Computed values

compound & space group & case & method & remark & result \\
\hline
c-BN & - & H_{i}–H_{i} & HSE06 hybrid DFT & shallow levels aren't counted & maximum stable defect charge q 2 e; min. stable charge state 0 e \\
Sb2Se2S & R-3m & - & r2SCAN+rVV10 & - & m_e* (DOS) 0.13 mₑ; effective conduction band density of states (300 K) 1.1e+18 per cm³; CB1–CB2 separation 0.80 eV; effective mass of holes 0.19 mₑ; m*_DOS,h 0.17 mₑ; N_v at 300 K 1.8e+18 per cm³ \\
Ca3AgSn3Bi2 & P-62m & - & r2SCAN+rVV10 & - & Ca 3d contribution to N(E_F) in states per eV per Ca atom 0.30; Ag 4d contribution to N(E_F) in states per eV per Ag atom 0.078; Sn 5s contribution to N(E_F) in states per eV per Sn atom 0.098; Sn 5p contribution to N(E_F) in states per eV per Sn atom 0.50; Bi 6s contribution to N(E_F) in states per eV per Bi atom 0.044; Bi 6p contribution to N(E_F) in states per eV per Bi atom 0.42 \\
Ni8Pt & I4/mmm & - & phonons alone in PBEsol, with the spins held in order, at 300 K & - & electronic mean free path ℓ (300 K, phonon scattering only) 53.5 nm; resistivity due to electron-phonon scattering at 300 K 2.58 uOhm cm \\